Calculated properties

formula	symmetry	method	total spin magnetic moment with spin-orbit coupling [μB per formula unit]
Ti3NbSn2	Cmmm	r2SCAN	0.77